Calculated properties

formula  theory  per-axis rms displacement of Cr atoms from equilibrium at 0 K [Å]  per-axis rms displacement of I atoms from equilibrium at 0 K [Å]
low-temperature CrI3  r2SCAN+U+rVV10  0.045  0.044